DFT results

Ta4FeCu3 [Pmmm, No. 47], on the lattice of Hf4FeCu3
functional: PBEsol+DMFT
maximum long-time d-shell magnetic moment in the paramagnetic phase: 1.111 μ_B
maximum instantaneous local moment of a d shell: 1.986 μ_B
quasiparticle mass enhancement: 1.804

Ti3MoC3N [R3m, No. 160]
functional: PBEsol+DMFT
maximum long-time d-shell magnetic moment in the paramagnetic phase: 0.084 μ_B
maximum instantaneous local moment of a d shell: 1.726 μ_B